Computed values

## CdI2-type S2Si, temperature: 600, carriers: holes, doping: 19
AMSET, without screening, in r²SCAN with spin-orbit coupling results
AMSET-predicted Seebeck coefficient α at nh = 10¹⁹ cm⁻³ and T = 600 K: 563 μV K⁻¹

## Nb2Pb (I4/mmm, no. 139)
LDA results
cell volume per atom: 19 A^3/atom

## ordered Ba0.5Sr0.25Ca0.25 (Cmm2, no. 35)
HSE06 results
remark: doubtful
mean Fermi velocity ⟨vF⟩: 3.077 10⁵ m/s

## CaGeZn (P6_3/mmc, no. 194), holes
r²SCAN + SOC results
remark: The undoped crystal's own electrons and holes change the coefficient by 10 μV/K or more up to 10²⁰ per cm³ at 300 K, up to 10²⁰ at 600 K and up to 10²⁰ at 900 K, and the second set's often at heavier doping and lower temperature too. Those values, of which some even have their sign reversed, hang on the overlap, and on giving electrons and holes the same relaxation time. r2SCAN can close a real gap. HSE06 gives these bands no gap
thermoelectric power (TEP) at 600 K with doping of 1e+18 per cubic centimetre: -28 μV K⁻¹
thermoelectric power (TEP) at 600 K with doping of 1e+19 per cubic centimetre: -26 μV K⁻¹
thermoelectric power (TEP) at 600 K with doping of 1e+21 per cubic centimetre: 26 μV K⁻¹

## Y3Ni2 (Cmmm)
r²SCAN results
rigidity modulus: 21.0 GPa
modulus of elasticity: 56.9 GPa
Poisson ratio: 0.35
ρ_calc: 5.57 g/cm^3
bulk modulus under hydrostatic loading: 64.3 GPa
universal anisotropy: 1.5
expt.: Y3Ni2 (P41212): density = 5.52 g/cm³ (X-ray density, X-ray diffraction)

## FeLaP (P4/nmm, no. 129)
r²SCAN+rVV10 results
La-5d N(EF) per eV per La atom: 0.30
La-4f N(EF) per eV per La atom: 0.028
Fe-3d N(EF) per eV per Fe atom: 0.26
P-3p N(EF) per eV per P atom: 0.041

## Pd4Au3Bi (I4/mmm)
r²SCAN results
calculated E_gap: 0.0 eV

## AgCsRb2S2 (Pnnm, no. 58)
HSE06 results
calculated minimum vertical gap between the valence and conduction bands: 3.48 eV
calculated energy gap including spin-orbit interaction: 3.29 eV